DFT results

AM05 predicts that hexagonal close-packed Y has a volume of the conventional unit cell of 63.49 Å³ and a number of atoms in the cell of 2.

PET-OMat-S (machine-learned potential) predicts that Ni4 Pd3 Pt1 Sn8 (space group I4mm, no. 107) has a volume of the conventional unit cell of 588.2 Å³ and a number of formula units Z of 2.